At the hybrid DFT (HSE06) level, H2 Ra2 Te1(101) (I4/mmm, No. 139) (4.2 Å thick) shows a distance between the top and bottom atomic planes of the slab of 2.237 angstrom and a min. internuclear distance of 2.620 angstrom.